| Formula | Symmetry | Method | Result |
|---|---|---|---|
| tetragonal PdAgAuSn2 | P4/nmm | r2SCAN meta-GGA | DOS at the Fermi level (SOC included) 0.33 per eV per atom |
| Co2NiAg | P21/m | vdW-DF-cx | net spin moment 0.95 μ_B/atom |
| LaCoAl4 | Cmcm | r2SCAN meta-GGA | bare plasma frequency ω_pl 4.01 eV; r.m.s. Fermi speed 5.52 ×10⁵ m/s; λ × ρ_0 18.0 ×10⁻¹⁶ Ω m²; minimum plasma frequency 2.37 eV; maximum plasma frequency 4.99 eV; ρλ along the most favorable axis 11.4 ×10⁻¹⁶ Ω m² |
| orthorhombic K2HgCl4·H2O | Pbam | r2SCAN meta-GGA | vibrational Helmholtz energy A_vib at 50 K 82 meV atom⁻¹; vibrational Helmholtz energy A_vib at 100 K 77 meV atom⁻¹; vibrational Helmholtz energy A_vib at 200 K 55 meV atom⁻¹; vibrational Helmholtz energy A_vib at 298 K 23 meV atom⁻¹; vibrational Helmholtz energy A_vib at 600 K -111 meV atom⁻¹; vibrational Helmholtz energy A_vib at 1000 K -343 meV atom⁻¹ |
| triclinic C16H14N4O5 | P-1 | r2SCAN+rVV10 | m_h* along a 1.6 m0; hole effective mass at 9° from the normal to the ac plane 8.7 m0 |
| rhombohedral Mn3Ge2 | R-3m | r2SCAN meta-GGA | worst-axis resistivity scaling figure of merit ρ_0 × λ 36.2 ×10⁻¹⁶ Ω m² |
| tetragonal Hf2WIn | P4/mmm | PET-OMat-S (machine-learned potential) | lowest optical phonon frequency at Γ (imaginary shown as negative) 90.35 cm⁻¹ |
| monoclinic Rb4TeSeS4 | Cm | SevenNet-l3i5 (machine-learned potential) | lowest optical phonon frequency at Γ (imaginary shown as negative) 25.67 cm⁻¹ |
| SrAuZn2Sn | Imm2 | r2SCAN meta-GGA | V/N 22.4 Å^3/atom |
| Y5RuPd4 | P4/mmm | r2SCAN meta-GGA | first-neighbor distance r(Y–Ru) 2.95 angstrom; first-neighbor distance r(Y–Pd) 3.00 angstrom |
| monoclinic ZnSiAsP | Cc | r2SCAN meta-GGA | m_e* 0.37 m0 |
| MgGa2HfO6 | R3 | r2SCAN shifted to the HSE06 gap | static index of refraction (electronic only) 1.93; high-frequency dielectric constant ε_∞ 3.71; real part of the complex refractive index at 589 nm 1.96; birefringence Δn at long wavelengths 0.038; refractive-index anisotropy at 589 nm 0.040; reciprocal dispersive power 48 |